Simulation summary

crystal	space group	method	result
InPd<sub>15</sub>Y<sub>4</sub>	#123	DFT (r2SCAN)	ε″ (interband, 3 eV) 19; ε″ (interband, 5 eV) 9.3
Zn<sub>8</sub>IrNi<sub>2</sub>	#12	DFT (r2SCAN)	ε″ (interband, 0.5 eV) 75; ε″ (interband, 0.75 eV) 48; ε″ (interband, 1 eV) 46; ε″ (interband, 1.25 eV) 28; ε″ (interband, 1.5 eV) 21; ε″ (interband, 2 eV) 16
CuRuY<sub>2</sub>	#123	DFT (r2SCAN)	ε″ (interband, 3 eV) 7.0; ε″ (interband, 5 eV) 9.6
Mg2Pd5Sb	Pbam	DFT (r2SCAN)	ε″ (interband, 3 eV) 8.8; ε″ (interband, 5 eV) 5.7
Zr3Al5	Cmcm	DFT (r2SCAN)	ε″ (interband, 3 eV) 16; ε″ (interband, 5 eV) 12
Pt<sub>5</sub>Ru	#123	DFT (r2SCAN)	ε″ (interband, 3 eV) 13; ε″ (interband, 5 eV) 4.6
Y<sub>4</sub>Te<sub>3</sub>Se	#166	r2SCAN+rVV10	ε″ (interband, 0.5 eV) 36; ε″ (interband, 0.75 eV) 21; ε″ (interband, 1 eV) 32; ε″ (interband, 1.25 eV) 11; ε″ (interband, 1.5 eV) 6.1; ε″ (interband, 2 eV) 3.2
BaPd3Au2	P6/mmm	DFT (r2SCAN)	ε″ (interband, 3 eV) 11; ε″ (interband, 5 eV) 5.3